{"compound": "hexagonal NP2Zr6", "space_group": "P-62m", "method": "r2SCAN", "mean interband contribution to Im ε between 800 and 2500 nm": 40.7, "mean absorption cross section per unit volume of a small sphere in water at wavelengths from 700 to 1350 nm [μm² per μm³]": 4.3, "mean absorption cross section per unit volume of a small sphere in water at wavelengths from 400 to 700 nm [μm² per μm³]": 14.6}
{"compound": "monoclinic Mn2O14P4Si", "space_group": "C2/c", "system": "T = 300 K", "method": "r2SCAN+U", "a-axis κph within one 100 nm crystallite [W m-1 K-1]": 1.9, "lattice thermal conductivity along the b axis within a single 100 nm grain [W m-1 K-1]": 1.8, "c-axis κph within one 100 nm crystallite [W m-1 K-1]": 2.1}
{"compound": "tetragonal ordered Sc0.75Al0.25N", "space_group": "I4/mmm", "system": "biaxially strained by -0.5% in the (001) plane", "method": "PBEsol", "strain energy Es [meV per atom]": 0.829, "average in-plane stress (tensile positive) [GPa]": -2.301}
{"compound": "monoclinic AlCa2NbO6", "space_group": "P21/c", "method": "PBEsol", "remark": "of the electrons alone, at long wavelengths", "real part of the refractive index": 2.15, "n_max − n_min": 0.0202}
{"compound": "monoclinic F9NaPu2", "space_group": "Cc", "method": "r2SCAN+U", "net magnetization [Bohr magnetons per atom]": 0.7}
{"compound": "rhombohedral Gd3InO6", "space_group": "R-3", "method": "r2SCAN", "remark": "without LO-TO splitting", "maximum zone-center phonon frequency (no LO-TO splitting) [cm^-1]": 594}
{"compound": "AcSiBO5", "space_group": "Pc", "system": "no spin", "method": "HSE06", "calculated smallest direct gap [eV]": 6.65, "mass per unit volume [g/cm³]": 6.01}
{"compound": "monoclinic CoF7Y", "space_group": "P21/c", "method": "r2SCAN+U shifted to the HSE06 gap", "refractive index along the b axis at 589 nm": 1.72, "n (λ = 589 nm, E at 5° to c)": 1.73, "refractive index at 589 nm nearly parallel to a*": 1.76}